Simulation summary

Q: What does PBE give for NiTaTe (P21/m)?
A: The volume of the conventional unit cell (12 atoms) is 254.9 Å³.